| Compound | Symmetry | System | Functional | Cubic anharmonic force as a percentage of the harmonic force at classical thermal displacements | Percent 4-phonon contribution to τ⁻¹ of heat-carrying phonons |
|---|---|---|---|---|---|
| Pd21Mn11 | P4/mmm, #123 | at 600 kelvin | DFT-r2SCAN | 26 | 12 |